Calculated properties

strontium lanthanum copper nitride (SrLaCuN$_{2}$) (Cmce) / DFT-r2SCAN / unit cell volume (Z = 8) 717.2 Å³
zinc cadmium sulfide (Zn$_{3}$CdS$_{4}$) (Pm) / DFT-r2SCAN / cell volume V (16 atoms) 334.5 Å³ / volume per atom 20.90 Å³
TaWNi$_{12}$Ga$_{2}$ intermetallic (I4/mmm) / DFT-PBEsol / unit-cell volume 362.8 Å³ / number of atoms in the cell 32
LiInGeSe4 (I-4) / PET-OMat-S (machine-learned potential) / unit-cell volume (14 atoms) 378.4 Å³
NaPtPb intermetallic (P4/nmm) / DFT-r2SCAN / conventional cell volume (6 atoms) 150.9 Å³ / volume per atom 25.15 Å³
trigonal lithium hexafluorozirconate / DFT-HSE06 / conventional cell volume (Z = 1) 100.5 Å³
zircon-type ZrSiO$_{4}$ / PET-OMat-S+D3(BJ) (machine-learned potential) / unit-cell volume (24 atoms) 264.5 Å³
NiCu$_{2}$Zn intermetallic (P4/mmm) / AM05 / conventional cell volume (Z = 1) 45.66 Å³
Lu4SnTe4 (C2/m) / DFT-r2SCAN / conventional cell volume 563.1 Å³ / number of atoms in the cell 18
TaZrTeS$_{3}$ (Pm) / PBE+D3(BJ) / unit-cell volume 131.4 Å³ / number of atoms in the cell 6
Ti$_{2}$SbP (P6$_{3}$/mmc) / DFT-PBEsol / cell volume V 139.7 Å³ / number of formula units Z 2 / volume per atom 17.46 Å³
sodium rhodium sulfide (NaRhS$_{2}$) (P$\bar{3}$m1) / r²SCAN-L / cell volume V 71.08 Å³ / number of atoms in the cell 4
Lu$_{5}$Ir$_{2}$ intermetallic (C2/c) / DFT-r2SCAN / volume of the conventional unit cell (28 atoms) 675.7 Å³ / volume per atom 24.13 Å³
Pd$_{2}$Cd intermetallic (P6$_{3}$/mmc) / DFT-PBEsol / unit cell volume 402.0 Å³ / number of atoms in the cell 24
HgCd3S3Se (P3m1) / WC / unit cell volume 207.9 Å³ / number of atoms in the cell 8 / volume per atom 25.98 Å³
Li$_{2}$NbPO$_{6}$ (R$\bar{3}$) / r²SCANh / unit cell volume (hexagonal axes, 30 atoms) 262.7 Å³ / volume per atom 8.755 Å³